DFT results

formula; symmetry; case; theory; result
LiTiNO; #187; -; LDA; "elastic constant C13 71.65 GPa; elastic constant C33 536.8 GPa; elastic constant C44 119.6 GPa; Poisson's ratio (Hill average) 0.333"
Ca3Pt3Ga8; Immm; -; r²SCAN; "states at the Fermi level per eV per atom of its element (Ca 3d) 0.23; states at the Fermi level per eV per atom of its element (Pt 5d) 0.22; states at the Fermi level per eV per atom of its element (Ga 4s) 0.036; states at the Fermi level per eV per atom of its element (Ga 4p) 0.29"
BaAgScS3; #62; Ba-site vacancy (V_Ba), in the growth that favours it most; r²SCAN with HSE06 band edges; "formation energy with Fermi level at valence band top (charge 0) 1.85 eV; formation energy with Fermi level at valence band top (charge -1) 1.88 eV; formation energy with Fermi level at valence band top (charge -2) 2.02 eV"
GeSb (germanium antimonide); #12; -; r²SCAN+rVV10; "bulk over shear modulus 1.39; longitudinal sound speed 3.28 km/s; transverse sound speed 1.99 km/s; mean sound speed 2.20 km/s; Debye temperature 215 K; minimum lattice thermal conductivity 0.44 W/(m K)"